DFT results

- MgZn2Se3 (P3m1, no. 156): PET-MAD-S 1.6 (machine-learned potential) conventional cell volume 143.3 Å³, number of atoms in the cell 6
- Al3P2As (P-4m2, no. 115): SCAN+rVV10 unit cell volume 253.3 Å³, number of formula units Z 2
- GeSiO4 (P-421m): MACE-MPA-0+D3(BJ) (machine-learned potential) volume of the unit cell 104.6 Å³, number of formula units Z 2
- antifluorite rubidium selenide: PBEsol volume of the conventional unit cell 503.5 Å³, number of formula units Z 4, volume per atom 41.96 Å³
- Zr2NiSbP (P63/mmc, no. 194): MACE-MPA-0 (machine-learned potential) cell volume V 184.1 Å³, number of atoms in the cell 10
- NaCoO2 (sodium cobalt oxide) (Pmmn, no. 59): PBEsol unit cell volume 76.38 Å³, number of formula units Z 2, volume per atom 9.547 Å³
- ZnCN2 (zinc cyanamide) (I-4m2, no. 119): LDA volume of the conventional unit cell 98.76 Å³, number of formula units Z 2
- SrFe2O4 (P21, no. 4): r²SCAN+U unit cell volume 416.1 Å³, number of atoms in the cell 28, volume per atom 14.86 Å³
- Mg4ZnTe5 (R3m, no. 160): SevenNet-l3i5 (machine-learned potential) volume of the unit cell (hexagonal axes) 1007 Å³, number of formula units Z 3, volume per atom 33.56 Å³
- Rh6Pt3B (P-31m): r²SCAN unit cell volume 136.7 Å³, number of atoms in the cell 10, volume per atom 13.67 Å³
- Y2ZrN3 (P-3m1, no. 164): PET-OMAD-S (machine-learned potential) volume of the unit cell (Z = 1) 79.71 Å³
- Pt3Pd5 (I-4m2, no. 119): r²SCAN volume of the unit cell (Z = 2) 241.0 Å³
- CsTaOBrCl3 (P1, no. 1): r²SCAN volume of the conventional unit cell (Z = 1) 202.5 Å³, volume per atom 28.93 Å³
- tetragonal SiS2 (I-42d): GAM cell volume (12 atoms) 274.3 Å³
- Sr2CaLaIr (P4/mmm, no. 123): revTPSS volume of the conventional unit cell (Z = 1) 198.7 Å³
- Al3NPAs (Imm2, no. 44): BLYP unit cell volume 221.9 Å³, number of atoms in the cell 12
- H2SiO2 (P6122): r²SCAN unit cell volume 325.8 Å³, number of formula units Z 6
- MgCdHg2Te4 (P4mm, no. 99): PET-MAD-S 1.6 (machine-learned potential) volume of the conventional unit cell (8 atoms) 224.7 Å³
- LiRuGa2 (Fm-3m, no. 225): LDA cell volume (Z = 4) 207.2 Å³
- Cs2InCrI6 (Fm-3m, no. 225): PET-OMat-S (machine-learned potential) (remark: not the ground state) cell volume V (40 atoms) 1795 Å³, volume per atom 44.86 Å³
- LiAg2NbSeS3 (Cm): r²SCAN unit-cell volume (Z = 2) 448.8 Å³
- AgSb3 (P4/mmm, no. 123): SG4 unit cell volume (4 atoms) 95.01 Å³
- TiTe4 (P4/mcc): PET-OMat-S (machine-learned potential) unit-cell volume 294.9 Å³, number of formula units Z 2, volume per atom 29.49 Å³
- KRbCd2Ir2Cl12 (C2, no. 5): PET-OMAD-S (machine-learned potential) cell volume V 1023 Å³, number of formula units Z 2